Simulation summary

Calculations on a Li dopant on a Zn site next to F in an interstitial position (Li(Zn)–Fᵢ) in indium gallium zinc oxide (InGaZnO₄) [No. 10] (ordered arrangement of the alloy atoms) with hybrid DFT (HSE06) (remark: Li_Zn–F_i can rearrange into a lower defect) yield a transition level above valence band (-1/-2) of 1.49 eV and a transition level below conduction band (-1/-2) of 1.49 eV.

Calculations on an As dopant on a Si site (AsSi) in 24R-SiC (site 3a: 0 0 0.46) with r²SCAN with HSE06 band edges yield a transition level above valence band (+1/0) of 2.54 eV and a transition level below conduction band (+1/0) of 0.06 eV. Measurements on SiC (4H, P63mc) find a defect level below the conduction band of 67 meV (for As, donor, hexagonal site, Hall effect).

Calculations on the N vacancy (VN) in beta-Si₃N₄ with DFT (r2SCAN) yield a transition level above valence band (+3/+1) of -0.11 eV, a transition level above valence band (+1/0) of 2.21 eV, a transition level above valence band (0/-1) of 2.47 eV, a transition level above valence band (-1/-2) of 4.34 eV and a transition level above valence band (-2/-3) of 4.84 eV.

Calculations on H in an interstitial position (Hᵢ) in PdGeS₃ [No. 12] with r²SCAN+rVV10 with HSE06 band edges yield a transition level above valence band (+1/-1) of 1.89 eV and a transition level below conduction band (+1/-1) of 0.34 eV.

With r²SCAN with HSE06 band edges, we obtain for interstitial As (Asᵢ) in Cu₃AsS₄ [No. 31] (remark: further charges may be stable) a transition level above valence band (+1/-1) of 0.33 eV and a transition level below conduction band (+1/-1) of 0.61 eV.

Calculations on Si vacancy in CaMg3SiN4 [I41/a] with r²SCAN with HSE06 band edges (remark: further charges may be stable) yield a transition level above valence band (+4/+3) of 0.64 eV, a transition level below conduction band (+4/+3) of 3.07 eV, a transition level above valence band (+3/+2) of 0.84 eV, a transition level below conduction band (+3/+2) of 2.87 eV, a transition level above valence band (+2/+1) of 1.40 eV and a transition level below conduction band (+2/+1) of 2.30 eV.

With DD-RSH-CAM, we obtain for a N dopant on a Se site (NSe) in Rb₄Th₂(P₂Se₆)₃ [No. 2] (2i position, fractional coordinates 0.11, 0.27, 0.83) (remark: further charges may be stable) a transition level above valence band (+1/-1) of 0.85 eV and a transition level below conduction band (+1/-1) of 1.95 eV.

Calculations on interstitial H in BaGaF5 [P212121] with DD-RSH-CAM yield a transition level above valence band (+1/-1) of 9.02 eV and a transition level below conduction band (+1/-1) of 3.43 eV.

Calculations on antisite Hg on the Ag sublattice (HgAg) in AgHg₂BS₄ [No. 31] with r²SCAN with HSE06 band edges yield a transition level above valence band (+1/-1) of 1.50 eV and a transition level below conduction band (+1/-1) of 0.14 eV.

Calculations on a Sb dopant on a Ge site (SbGe) in aluminum germanide (Al₆Ge₅) [No. 167] (on the 12c site with fractional coordinates (0, 0, 0.14)) with hybrid DFT (HSE06) yield a transition level above valence band (+1/0) of 0.83 eV and a transition level below conduction band (+1/0) of 0.00 eV.

Calculations on a substitutional dysprosium impurity at the germanium site in GeSiS4 [I-4, No. 82] with hybrid DFT (HSE06) (remark: 4f levels left out) yield a transition level above valence band (+3/-1) of 0.99 eV and a transition level below conduction band (+3/-1) of 2.58 eV.

Calculations on a Nb dopant on a W site (NbW) in silver tungsten oxide (Ag₂W₂O₇) [No. 2] (2i position, fractional coordinates 0.23, 0.79, 0.05) with r²SCAN with HSE06 band edges (remark: further charges may be stable) yield a transition level above valence band (0/-1) of 0.58 eV and a transition level below conduction band (0/-1) of 2.28 eV.

Calculations on a Li dopant on a Cd site (LiCd) in mercury cadmium sulfide (HgCdS₂) [No. 33] with hybrid DFT (HSE06) yield a transition level above valence band (+1/-1) of 0.32 eV and a transition level below conduction band (+1/-1) of 1.00 eV.

With r²SCAN with HSE06 band edges, we obtain for a N dopant on an O site (NO) in yttrium tungsten oxide (Y₂WO₆) [No. 19] (site 4a: 0.18 0.64 0.82) (remark: further charges may be stable) a transition level above valence band (0/-1) of 2.15 eV and a transition level below conduction band (0/-1) of 2.83 eV.

Calculations on a N dopant on an O site (NO) in BaWO₄-II (at (0.22, 0.73, 0.55) on a 4e lattice site) with r²SCAN with HSE06 band edges yield a transition level above valence band (0/-1) of 2.17 eV and a transition level below conduction band (0/-1) of 2.97 eV.

Calculations on a Nb dopant on a U site (NbU) in barium calcium uranium oxide (Ba₂CaUO₆) [No. 12] with r²SCAN with HSE06 band edges yield a transition level above valence band (+1/0) of 0.87 eV, a transition level below conduction band (+1/0) of 3.24 eV, a transition level above valence band (0/-1) of 1.04 eV and a transition level below conduction band (0/-1) of 3.07 eV.

With r²SCAN+rVV10 with HSE06 band edges, we obtain for Sr vacancy in SrLaAgSe2S [Cmcm] a transition level above valence band (-1/-2) of 0.65 eV and a transition level below conduction band (-1/-2) of 1.66 eV.

Calculations on H in an interstitial position (Hᵢ) in AgZnPS₄ [No. 33] with r²SCAN with HSE06 band edges (remark: further charges may be stable) yield a transition level above valence band (+1/-1) of 1.83 eV and a transition level below conduction band (+1/-1) of 1.56 eV.

Calculations on interstitial O (Oᵢ) in ZnSe₂O₅ [No. 60] with r²SCAN with HSE06 band edges (remark: further charges may be stable) yield a transition level above valence band (0/-1) of 2.05 eV, a transition level below conduction band (0/-1) of 2.35 eV, a transition level above valence band (-1/-2) of 2.07 eV and a transition level below conduction band (-1/-2) of 2.34 eV.

Calculations on interstitial F (Fᵢ) in zinc platinum fluoride (ZnPtF₆) [No. 148] with hybrid DFT (HSE06) (remark: further charges may be stable) yield a transition level above valence band (0/-1) of 1.82 eV and a transition level below conduction band (0/-1) of 2.55 eV.

With hybrid DFT (HSE06), we obtain for the Te vacancy (VTe) in Ag₂ZnSiTe₄ [No. 82] (remark: further charges may be stable) a transition level above valence band (+2/0) of 0.13 eV, a transition level below conduction band (+2/0) of 1.43 eV, a transition level above valence band (0/-2) of 1.16 eV and a transition level below conduction band (0/-2) of 0.40 eV.

With hybrid DFT (HSE06), we obtain for an Al dopant on a Si site (AlSi) in Be₂Si₂As₃P [No. 5] a transition level above valence band (0/-1) of 0.05 eV and a transition level below conduction band (0/-1) of 1.56 eV.

Calculations on a F dopant on a Se site (FSe) in SiSeS [No. 12] with DD-RSH-CAM yield a transition level above valence band (+1/0) of 2.13 eV, a transition level below conduction band (+1/0) of 1.86 eV, a transition level above valence band (0/-1) of 3.03 eV and a transition level below conduction band (0/-1) of 0.96 eV.

With r²SCAN with HSE06 band edges, we obtain for interstitial S in Bi3In5S12 [C2/m] (remark: further charges may be stable) a transition level above valence band (0/-2) of 2.07 eV and a transition level below conduction band (0/-2) of 0.03 eV.

Calculations on interstitial Sn (Snᵢ) in ilmenite-type CaSnO₃ with DD-RSH-CAM (remark: further charges may be stable) yield a transition level above valence band (+4/+2) of 4.12 eV, a transition level below conduction band (+4/+2) of 2.20 eV, a transition level above valence band (+2/0) of 4.84 eV and a transition level below conduction band (+2/0) of 1.48 eV.

With hybrid DFT (HSE06), we obtain for an Al dopant on a Zn site (AlZn) in magnesium zinc oxide (MgZn₃O₄) [No. 31] (site 2a: 0 0.83 0.5) a transition level above valence band (+1/0) of 3.15 eV and a transition level below conduction band (+1/0) of 0.06 eV.

With hybrid DFT (HSE06), we obtain for a B dopant on a Mg site next to a Ga dopant on a Mg site (BMg–GaMg) in magnesium oxide (MgO) [No. 225] a transition level above valence band (+2/0) of 5.09 eV and a transition level below conduction band (+2/0) of 1.45 eV.

With hybrid DFT (HSE06), we obtain for a Ca dopant on a Ga site next to a N dopant on an O site (CaGa–NO) in monoclinic Ga₂O₃ (remark: Ca_Ga–N_O(+1) has rearranged away from the named sites; the host may rearrange around Ca_Ga–N_O(+1)) a transition level above valence band (+3/+1) of 1.18 eV, a transition level below conduction band (+3/+1) of 3.01 eV, a transition level above valence band (+1/-1) of 2.24 eV and a transition level below conduction band (+1/-1) of 1.94 eV.

With hybrid DFT (HSE06), we obtain for the F vacancy (VF) in DyOF [No. 166] (remark: further charges may be stable; 4f levels left out) a transition level above valence band (+1/0) of 5.21 eV, a transition level below conduction band (+1/0) of 1.46 eV, a transition level above valence band (0/-1) of 5.68 eV and a transition level below conduction band (0/-1) of 0.98 eV.

Calculations on interstitial In in AgIn5Se8 [P-42m] with r²SCAN+rVV10 with HSE06 band edges (remark: further charges may be stable) yield a transition level above valence band (+3/+2) of 1.04 eV, a transition level below conduction band (+3/+2) of 0.14 eV, a transition level above valence band (+2/+1) of 1.12 eV, a transition level below conduction band (+2/+1) of 0.06 eV, a transition level above valence band (+1/0) of 1.17 eV and a transition level below conduction band (+1/0) of 0.02 eV.

With DD-RSH-CAM, we obtain for a B dopant on a Ge site (BGe) in Sr₂AlGeP [No. 11] a transition level above valence band (0/-1) of 0.40 eV and a transition level below conduction band (0/-1) of 0.27 eV.

With hybrid DFT (HSE06), we obtain for antisite S on the O sublattice (SO) in kermesite (Sb₂OS₂) [No. 2] (2i position, fractional coordinates 0.07, 0.91, 0.07) (remark: further charges may be stable) a transition level above valence band (+4/+2) of 0.69 eV, a transition level below conduction band (+4/+2) of 1.27 eV, a transition level above valence band (+2/0) of 0.96 eV and a transition level below conduction band (+2/0) of 0.99 eV.